DFT results

C14H28Cu2O20 (P-1, No. 2) | r²SCAN+rVV10 | principal component of the electric field gradient at the copper site -17.2 ×10²¹ V/m² | asymmetry parameter of the electric field gradient at Cu 0.44 | magnitude of CQ(Cu) 91.7 MHz | max. NQR freq. (Cu) 47.3 MHz
Ag2InSiTe4 (Fmm2) | r²SCAN+rVV10 | principal component of the electric field gradient at the silicon site -0.77 ×10²¹ V/m² | asymmetry parameter of the electric field gradient at Si 0.45
LaAu3(CN)6·3H2O (P63/mcm, No. 193) | r²SCAN+rVV10 | principal component of the electric field gradient at the lanthanum site 2.94 ×10²¹ V/m² | asymmetry parameter of the electric field gradient at La 0.00 | magnitude of CQ(La) 14.6 MHz | max. NQR freq. (La) 3.13 MHz | asymmetry parameter of the electric field gradient at C 0.06
Na2PdPb (C2/m, No. 12) | DFT-r2SCAN | principal component of the electric field gradient at the palladium site -7.30 ×10²¹ V/m² | asymmetry parameter of the electric field gradient at Pd 0.29 | magnitude of CQ(Pd) 117 MHz | max. NQR freq. (Pd) 34.4 MHz | principal component of the electric field gradient at the lead site -34.6 ×10²¹ V/m² | asymmetry parameter of the electric field gradient at Pb 0.71
Ti5Ta2Nb4 (C2/m, No. 12) | DFT-r2SCAN | principal component of the electric field gradient at the tantalum site 6.44 ×10²¹ V/m² | asymmetry parameter of the electric field gradient at Ta 0.22 | magnitude of CQ(Ta) 494 MHz | max. NQR freq. (Ta) 105 MHz
NaTl2AlBr6 (P-3m1) | r²SCAN+rVV10 | principal component of the electric field gradient at the aluminum site -0.068 ×10²¹ V/m² | asymmetry parameter of the electric field gradient at Al 0.00 | magnitude of CQ(Al) 0.240 MHz | max. NQR freq. (Al) 0.072 MHz | principal component of the electric field gradient at the bromine site 18.3 ×10²¹ V/m² | asymmetry parameter of the electric field gradient at Br 0.28
LiBaBiSe3 (P21/m) | r²SCAN+rVV10 | principal component of the electric field gradient at the lithium site 0.033 ×10²¹ V/m² | asymmetry parameter of the electric field gradient at Li 0.52 | magnitude of CQ(Li) 0.032 MHz | max. NQR freq. (Li) 0.017 MHz | principal component of the electric field gradient at the barium site 4.30 ×10²¹ V/m² | asymmetry parameter of the electric field gradient at Ba 0.93
Ba7RhAu4 (Cm) | DFT-r2SCAN | principal component of the electric field gradient at the rhodium site -2.74 ×10²¹ V/m² | asymmetry parameter of the electric field gradient at Rh 0.95
MgPt4 (Imma, No. 74) | DFT-r2SCAN | principal component of the electric field gradient at the magnesium site 0.72 ×10²¹ V/m² | asymmetry parameter of the electric field gradient at Mg 0.56 | magnitude of CQ(Mg) 3.44 MHz | max. NQR freq. (Mg) 0.980 MHz
SrScZn17 (R3m, No. 160) | DFT-r2SCAN | principal component of the electric field gradient at the strontium site -0.06 ×10²¹ V/m² | asymmetry parameter of the electric field gradient at Sr 0.00 | magnitude of CQ(Sr) 0.435 MHz | max. NQR freq. (Sr) 0.073 MHz | principal component of the electric field gradient at the scandium site -0.41 ×10²¹ V/m² | asymmetry parameter of the electric field gradient at Sc 0.00
Tl2U3WO12 (P-1, No. 2) | r²SCAN+U | principal component of the electric field gradient at the thallium site 3.90 ×10²¹ V/m² | asymmetry parameter of the electric field gradient at Tl 0.87 | principal component of the electric field gradient at the tungsten site -7.67 ×10²¹ V/m² | asymmetry parameter of the electric field gradient at W 0.53
Mo2Fe6P3 (Pmmn, No. 59) | DFT-r2SCAN | principal component of the electric field gradient at the molybdenum site -2.82 ×10²¹ V/m² | asymmetry parameter of the electric field gradient at Mo 0.20 | magnitude of CQ(Mo) 1.50 MHz | max. NQR freq. (Mo) 0.447 MHz